1. Ag(C4H4N2)(NO2) (space group C2/c, no. 15): r²SCAN+rVV10 (remark: without LO-TO splitting) maximum zone-center phonon frequency (no LO-TO splitting) 3195 cm-1
2. Al2Tl2SSe3 (space group P3m1, no. 156): PBEsol (remark: without LO-TO splitting) maximum zone-center phonon frequency (no LO-TO splitting) 383 cm-1
3. Ga5P3Sb2 (space group R3m, no. 160): PET-OMAD-S (machine-learned potential) (remark: without LO-TO splitting) maximum zone-center phonon frequency (no LO-TO splitting) 351 cm-1
4. AsCl3 (arsenic trichloride) (space group R-3, no. 148): rev-vdW-DF2 (remark: without LO-TO splitting) maximum zone-center phonon frequency (no LO-TO splitting) 366 cm-1